Simulation summary

crystal; space group; method; result
Ta3CN2; Amm2; DFT-PBEsol; cell volume V (12 atoms) 137.3 Å³
Sr2MoO5; P1; DFT-HSE06; volume of the conventional unit cell (Z = 4) 531.5 Å³